Computed values

According to CHGNet 0.3.0 (machine-learned potential), TiSiGe (F222) has a unit cell volume of 364.8 Å³ and a number of formula units Z of 8.